{"formula": "HfRuN2", "sg": "Pmma, no. 51", "xc": "r2SCAN", "volume of the conventional unit cell [Å³]": 85.96, "number of atoms in the cell": 8}